Computed values

| Formula | Symmetry | Case | Theory | Remark | Result |
|---|---|---|---|---|---|
| tetragonal AgInS4Zn2 | I-42m | Ag vacancy | DD-RSH-CAM | further charges may be stable | transition level (+1/-1) above Ev 0.13 eV; transition level (+1/-1) below Ec 2.62 eV |
| SnSiSe3 | P21/c | P on Si's site | DD-RSH-CAM | - | transition level (+1/-1) above Ev 1.17 eV; transition level (+1/-1) below Ec 1.21 eV |
| monoclinic O9P2Sr2Ti | Cc | Li substitutional on Sr, crystallographic site 4a located at 0, 0.38, 0.5 | DD-RSH-CAM | further charges may be stable | acceptor level (0/-1) above Ev 2.06 eV; acceptor level (0/-1) below Ec 4.50 eV |
| Ba3Ca2Si2N6 | C2/c | Ba vacancy, site 8f at 0.06 0.24 0.99 | HSE06 hybrid DFT | further charges may be stable | double acceptor level (-1/-2) above Ev 0.69 eV; double acceptor level (-1/-2) below Ec 1.94 eV |
| cubic gallium monoarsenide | - | C at an interstitial site | DD-RSH-CAM | - | double donor level (+2/+1) above Ev 0.02 eV; double donor level (+2/+1) below Ec 1.51 eV; donor level (+1/0) above Ev 0.58 eV; donor level (+1/0) below Ec 0.94 eV |
| orthorhombic SiS2 | Ibam | B on Si's site | DD-RSH-CAM | - | acceptor level (0/-1) above Ev 1.58 eV; acceptor level (0/-1) below Ec 3.33 eV |
| trigonal CdTe2Zn | P3m1 | Li substitutional on Cd | r2SCAN+rVV10 with HSE06 band edges | - | acceptor level (0/-1) above Ev 0.08 eV; acceptor level (0/-1) below Ec 1.61 eV |
| rhombohedral SbI3 | R-3 | Zr on Sb's site | HSE06 hybrid DFT | further charges may be stable | transition level (+1/-1) above Ev 1.82 eV; transition level (+1/-1) below Ec 0.80 eV; double acceptor level (-1/-2) above Ev 2.06 eV; double acceptor level (-1/-2) below Ec 0.55 eV; triple acceptor level (-2/-3) above Ev 2.36 eV; triple acceptor level (-2/-3) below Ec 0.25 eV |
| trigonal CdMgTe2 | P3m1 | Mg vacancy | r2SCAN+rVV10 with HSE06 band edges | - | double acceptor level (-1/-2) above Ev 1.05 eV; double acceptor level (-1/-2) below Ec 1.17 eV |
| trigonal Mg2Sb2Sr | P-3m1 | H at an interstitial site | HSE06 hybrid DFT | - | transition level (+1/-1) above Ev 0.55 eV; transition level (+1/-1) below Ec 0.95 eV |
| monoclinic HfO2 | P21/c | Ba on Hf's site next to Si on Hf's site | HSE06 hybrid DFT | the host may rearrange around Ba_Hf–Si_Hf(+1); a lower state of Ba_Hf–Si_Hf(+1) may be missing; the host may rearrange around Ba_Hf–Si_Hf(0) | donor level (+1/0) above Ev 0.70 eV; donor level (+1/0) below Ec 4.98 eV |
| CdZnSi2P4 | I-4 | C on P's site | r2SCAN with HSE06 band edges | further charges may be stable | transition level (+1/-1) above Ev 0.08 eV; transition level (+1/-1) below Ec 2.05 eV |
| monoclinic CHo2N6Si4 | P21/c | H at an interstitial site | r2SCAN with HSE06 band edges | 4f levels left out | transition level (+1/-1) above Ev 2.71 eV; transition level (+1/-1) below Ec 1.71 eV |
| alpha-quartz SiO2 | P3221 | C on Si's site next to Zr on Si's site | HSE06 hybrid DFT | - | donor level (+1/0) above Ev 1.16 eV; donor level (+1/0) below Ec 6.63 eV; acceptor level (0/-1) above Ev 6.44 eV; acceptor level (0/-1) below Ec 1.34 eV |
| tetragonal AgCu2PS4 | I-42m | Cu antisite on the Ag site | HSE06 hybrid DFT | - | transition level (0/-2) above Ev 2.47 eV; transition level (0/-2) below Ec 0.06 eV |
| monoclinic As2Ba | Pc | H at an interstitial site | HSE06 hybrid DFT | - | donor level (+1/0) above Ev 0.80 eV; donor level (+1/0) below Ec 0.03 eV; acceptor level (0/-1) above Ev 0.80 eV; acceptor level (0/-1) below Ec 0.02 eV |